{"formula": "Th3P4-type La₃Te₄", "xc": "r2SCAN", "superconducting gap [meV]": 0.76, "gap spread [%]": 21, "London penetration depth [nm]": 130, "coherence length [nm]": 32, "Sommerfeld coefficient with phonon enhancement [mJ/(K² mol of formula units)]": 32, "states of both spins at Fermi level [per eV per atom]": 1.03}
{"formula": "TiMo2AlC2", "sg": "P63/mmc", "xc": "r2SCAN", "superconducting gap [meV]": 0.53, "gap spread [%]": 25, "London penetration depth [nm]": 74, "coherence length [nm]": 81, "Sommerfeld coefficient with phonon enhancement [mJ/(K² mol of formula units)]": 11, "states of both spins at Fermi level [per eV per atom]": 0.50}
{"formula": "Nb2B3", "sg": "Cmcm", "xc": "r2SCAN", "superconducting gap [meV]": 0.12, "London penetration depth [nm]": 41, "coherence length [nm]": 830, "Sommerfeld coefficient with phonon enhancement [mJ/(K² mol of formula units)]": 4.5, "states of both spins at Fermi level [per eV per atom]": 0.27, "plasma energy [eV]": 5.7}
{"formula": "A15 Zr3Au", "sg": "Pm-3n", "xc": "PBEsol + spin-orbit coupling", "superconducting gap [meV]": 0.49, "gap spread [%]": 35, "London penetration depth [nm]": 67, "coherence length [nm]": 82, "Sommerfeld coefficient with phonon enhancement [mJ/(K² mol of formula units)]": 17, "states of both spins at Fermi level [per eV per atom]": 1.09}